Simulation summary

According to r2SCAN+rVV10, CrLiO2 (P6_3mc, No. 186) has a total magnetic moment per formula unit of 0.00 μB.
At the r2SCAN+rVV10 level, Rb2V2OS2 (I4/mmm) shows a total magnetic moment per formula unit of 0.00 μB.
At the r2SCAN level, orthorhombic perovskite VCaO3 shows a total magnetic moment per formula unit of 1.0 μB.
According to r2SCAN, Bi2Co2VTi (P-4m2, No. 115) (remark: doubtful; another spin order may be lower) has a total magnetic moment per formula unit of 1.00 μB.